Simulation summary

crystal & space group & system & functional & lowest energy barrier for charge injection from rutile-phase TiO₂ with the HSE06 hybrid functional [eV] & HSE06 valence band offset Ev(rutile TiO₂) − Ev(material) [eV] & CBO with respect to rutile TiO₂ (HSE06, lowest-energy surface) [eV] \\
\hline
BaTe₂O₆ & No. 63 & (110) surface plane & band alignment (HSE06, as a correction to r2SCAN+rVV10) & -1.84 & -1.84 & 1.95 \\